DFT results

Within r2SCAN+SOC, n-type conduction in KAlSi3O8 in P-1 is found to have a (PF/τ)_max (300 K) of 3.0 ×10¹⁰ W/(m K² s), a (PF/τ)_max (600 K) of 8.3 ×10¹⁰ W/(m K² s) and a (PF/τ)_max (900 K) of 15 ×10¹⁰ W/(m K² s).
Within r2SCAN+SOC, electrons in InSbSe4 in P2/m (remark: The undoped crystal's own electrons and holes change the coefficient by 10 μV/K or more up to 10²⁰ per cm³ at 300 K, up to 10²⁰ at 600 K and up to 10²⁰ at 900 K, and the second set's often at heavier doping and lower temperature too. Those values, of which some even have their sign reversed, hang on the overlap, and on giving electrons and holes the same relaxation time. r2SCAN can close a real gap. HSE06 gives these bands a gap of 0.11 eV) is found to have a (PF/τ)_max (300 K) of 3.0 ×10¹⁰ W/(m K² s), a (PF/τ)_max (600 K) of 10 ×10¹⁰ W/(m K² s) and a (PF/τ)_max (900 K) of 19 ×10¹⁰ W/(m K² s).
Within r2SCAN+SOC, n-type conduction in K3SiF7 in P4/mbm is found to have a (PF/τ)_max (300 K) of 3.1 ×10¹⁰ W/(m K² s), a (PF/τ)_max (600 K) of 8.7 ×10¹⁰ W/(m K² s) and a (PF/τ)_max (900 K) of 16 ×10¹⁰ W/(m K² s).
Within r2SCAN+SOC, positive charge carriers (holes) in CdZnGe2As4 in I-4 (remark: The undoped crystal's own electrons and holes change the coefficient by 10 μV/K or more up to 10¹⁹ per cm³ at 600 K and up to 10¹⁹ at 900 K, and the second set's often at heavier doping and lower temperature too. Those values, of which some even have their sign reversed, hang on the gap, and on giving electrons and holes the same relaxation time. r2SCAN usually makes a gap too narrow. HSE06 gives these bands a gap of 0.69 eV) is found to have a (PF/τ)_max (300 K) of 8.9 ×10¹⁰ W/(m K² s), a (PF/τ)_max (600 K) of 31 ×10¹⁰ W/(m K² s) and a (PF/τ)_max (900 K) of 58 ×10¹⁰ W/(m K² s).